According to optB86b-vdW, TlBi2 in P6/mmm, No. 191 has a cell volume V of 94.41 Å³ and a number of formula units Z of 1.